1. ScB<sub>3</sub>N<sub>4</sub> [P-43m]: PBE unit cell volume (8 atoms) 63.00 Å³
2. TlFrBr<sub>2</sub> [R-3m]: PBEsol unit cell volume (hexagonal axes) 499.6 Å³, number of formula units Z 3, volume per atom 41.64 Å³
3. Cu<sub>2</sub>MgSrP<sub>2</sub> [C2/m]: PET-OMAD-S (machine-learned potential) conventional cell volume 207.2 Å³, number of formula units Z 2
4. Nb<sub>2</sub>TaN<sub>3</sub> [P2/m]: PBEsol unit cell volume (Z = 2) 126.0 Å³
5. ScLaGeN<sub>2</sub>O<sub>2</sub> [P3m1]: MS-PBEl unit cell volume (Z = 1) 112.6 Å³
6. Ir<sub>2</sub>Se<sub>2</sub>BrCl [Pmm2]: r2SCAN+rVV10 unit cell volume 132.9 Å³, number of formula units Z 1
7. HgPbMg<sub>2</sub>Te<sub>4</sub> [P3m1]: r2SCAN volume of the conventional unit cell (Z = 1) 298.4 Å³
8. Na2CdGeS4 [Pmn21]: PBEsol volume of the conventional unit cell (Z = 2) 399.6 Å³
9. Sn<sub>3</sub>Mn<sub>5</sub>Zr<sub>2</sub> [R3m]: r2SCAN unit-cell volume (hexagonal axes, 90 atoms) 1677 Å³
10. Sn3PbSeS3 [Pm-3m]: SevenNet-l3i5 (machine-learned potential) unit cell volume 208.7 Å³, number of atoms in the cell 8
11. Ti3Pt2NiSi3 [Imm2]: SevenNet-l3i5+D3(BJ) (machine-learned potential) unit cell volume 281.2 Å³, number of atoms in the cell 18
12. GaPtSr<sub>2</sub>Ge<sub>2</sub> [Imm2]: r2SCAN+rVV10 unit cell volume (12 atoms) 284.6 Å³, volume per atom 23.72 Å³
13. ZnNaAs [P4/nmm]: PET-OMAD-S (machine-learned potential) unit cell volume 119.9 Å³, number of atoms in the cell 6, volume per atom 19.99 Å³
14. Zn<sub>2</sub>AuHf [Immm]: SOGGA cell volume 125.9 Å³, number of atoms in the cell 8
15. K<sub>2</sub>TlC<sub>2</sub>O<sub>6</sub> [C2/m]: r2SCAN cell volume V 321.2 Å³, number of atoms in the cell 22, volume per atom 14.60 Å³
16. face-centered cubic cadmium metal: PBE+SOC unit-cell volume 88.85 Å³, number of atoms in the cell 4
17. ordered In<sub>0.5</sub>Ga<sub>1.5</sub>NAs [R3m]: HISS volume of the unit cell (hexagonal axes) 418.9 Å³, number of atoms in the cell 24
18. Ir<sub>2</sub>KAs<sub>2</sub> [I4/mmm]: r2SCAN volume of the conventional unit cell 216.7 Å³, number of formula units Z 2
19. SiGe [Pmma]: PET-OMat-S (machine-learned potential) cell volume 87.78 Å³, number of formula units Z 2
20. Ta<sub>3</sub>LiB<sub>6</sub> [Amm2]: PBE conventional cell volume (Z = 2) 218.2 Å³
21. titanium orthosilicate [F-43m]: MACE-MPA-0+D3(BJ) (machine-learned potential) cell volume V 497.2 Å³, number of formula units Z 4
22. Ba4Zr4Al14Te [P2/m]: PBEsol volume of the unit cell 612.9 Å³, number of atoms in the cell 23
23. Al<sub>2</sub>GaAuCa [I4mm]: r2SCAN unit cell volume (Z = 2) 196.8 Å³
24. Ga<sub>2</sub>Ni<sub>3</sub>IrCo<sub>2</sub> [P-4m2]: PBEsol cell volume 92.77 Å³, number of atoms in the cell 8, volume per atom 11.60 Å³
25. RhNb<sub>3</sub>N [Cmcm]: r2SCAN unit cell volume (20 atoms) 292.0 Å³, volume per atom 14.60 Å³
26. Ca4Ag4Bi3Sb [I4mm]: HISS unit-cell volume (Z = 2) 642.8 Å³
27. Al<sub>5</sub>Cu<sub>4</sub>Ir [P4/mmm]: PET-OMat-S (machine-learned potential) (remark: doubtful: it relaxed to a cell whose proportions differ from the given one's by over 8%) unit-cell volume (10 atoms) 133.3 Å³
28. ordered Al<sub>0.5</sub>Ga<sub>0.5</sub>N [P3m1]: PBEsol conventional cell volume 131.1 Å³, number of atoms in the cell 12
29. W3CrO12 [Cm]: PBEsol unit-cell volume (32 atoms) 435.9 Å³, volume per atom 13.62 Å³
30. Al<sub>2</sub>PtCo<sub>2</sub>IrMn<sub>2</sub> [P-4m2]: PBEsol unit cell volume 101.2 Å³, number of formula units Z 1
31. sulfur(IV) oxide [Ama2]: r2SCAN (remark: doubtful: it relaxed to a cell whose proportions differ from the given one's by over 8%) cell volume V (Z = 4) 164.9 Å³
32. rock-salt CaS [Fm-3m]: RPBE conventional cell volume 193.8 Å³, number of formula units Z 4